{"formula": "rhombohedral Y₃TiCo₈", "sg": "R3m, rhombohedral", "case": "pressurized to 2.5 GPa", "xc": "PBEsol+DMFT", "electronic heat capacity coefficient γ [mJ/(mol K²)]": 49.49}
{"formula": "Ta3V3Pt2", "sg": "R32", "xc": "PBEsol+DMFT", "electronic heat capacity coefficient γ [mJ/(mol K²)]": 37.912}
{"formula": "tetragonal BaPbTiNbO₆", "sg": "I4/mmm, tetragonal", "case": "pressurized to 1.5 GPa", "xc": "PBEsol+DMFT", "electronic heat capacity coefficient γ [mJ/(mol K²)]": 8.25}
{"formula": "monoclinic Rh₂Pt₅", "sg": "C2/m, monoclinic", "case": "ε_[100] = -1%, uniaxial", "xc": "PBEsol+DMFT", "electronic heat capacity coefficient γ [mJ/(mol K²)]": 39.704}
{"formula": "tetragonal cobalt distannide (CoSn2)", "sg": "I4/mcm, tetragonal", "case": "ε_[100] = -1.2%, uniaxial", "xc": "PBEsol+DMFT", "electronic heat capacity coefficient γ [mJ/(mol K²)]": 4.698}
{"formula": "MgScV2N", "sg": "P4/mmm", "xc": "PBEsol+DMFT", "electronic heat capacity coefficient γ [mJ/(mol K²)]": 16.205}
{"formula": "Hf3TaFe4", "sg": "P4/mmm", "case": "(110) surface, 4.3 Å film", "xc": "PBEsol+DMFT", "electronic heat capacity coefficient γ [mJ/(mol K²)]": 52.184}
{"formula": "orthorhombic Ta₄TiPt₃", "sg": "Cmmm, orthorhombic", "xc": "PBEsol+DMFT", "electronic heat capacity coefficient γ [mJ/(mol K²)]": 14.208}